Simulation summary

According to SevenNet-l3i5+D3(BJ) (machine-learned potential), hafnium molybdenum oxide (HfMoO5) (Pmn21) has a unit cell volume (Z = 2) of 203.4 Å³ and a volume per atom of 14.53 Å³. At the PET-OMat-S (machine-learned potential) level, the La-Co-Sn compound La2CoSn (R3m) shows a volume of the unit cell (hexagonal axes, 12 atoms) of 314.9 Å³. At the DFT-PBEsol level, zinc tungsten selenide (ZnWSe4) (P2/c) shows a volume of the conventional unit cell of 262.2 Å³ and a number of formula units Z of 2. According to DFT-r2SCAN, zirconium molybdenum silicide (ZrMoSi2) (Pmm2) has a cell volume (Z = 1) of 65.86 Å³. According to PET-OMAD-S (machine-learned potential), Pd5Ge2Si3 (P4/mmm) has a unit cell volume of 146.3 Å³, a number of formula units Z of 1 and a volume per atom of 14.63 Å³. At the PET-OMat-S (machine-learned potential) level, NiRu (P4/mmm) shows a cell volume V (2 atoms) of 24.67 Å³ and a volume per atom of 12.33 Å³. At the DFT-r2SCAN level, osmium beryllium boride (OsBe4B) (R3m) shows a volume of the conventional unit cell (hexagonal axes) of 148.3 Å³ and a number of atoms in the cell of 18. At the r²SCAN+rVV10 level, BrCrS (P-3m1) shows a volume of the conventional unit cell (6 atoms) of 127.4 Å³. According to DFT-HSE06, Sc2RuZn2 (I4/mmm) has a conventional cell volume of 172.8 Å³ and a number of atoms in the cell of 10. At the DFT (LDA) level, lead germanide (PbGe5) (Imm2) shows a conventional cell volume of 289.3 Å³ and a number of atoms in the cell of 12. At the MS0 level, the Mg-Sc-Ag compound Mg2Sc3Ag (P4/mmm) shows a cell volume V of 132.2 Å³, a number of formula units Z of 1 and a volume per atom of 22.03 Å³. At the PBE+U level, lutetium molybdenum iron oxide (LuMo2FeO8) (P1) shows a unit cell volume of 292.6 Å³ and a number of formula units Z of 2. At the DFT-PBEsol level, ZrNb2 (Fmmm) (remark: doubtful: it relaxed to a cell whose proportions differ from the given one's by over 8%) shows a volume of the unit cell of 228.1 Å³ and a number of atoms in the cell of 12. According to DFT-PBEsol, lanthanum ruthenium rhodium germanide (La2RuRhGe4) (Pm) has a unit cell volume (8 atoms) of 159.4 Å³. At the OFR2 level, the Cu-Hg-Al compound CuHgAl4 (P4/mmm) shows a cell volume (Z = 1) of 105.7 Å³. According to SevenNet-0 (machine-learned potential), ordered InGa0.5Al0.5O3 (Cm) has a cell volume V of 246.5 Å³, a number of atoms in the cell of 20 and a volume per atom of 12.33 Å³.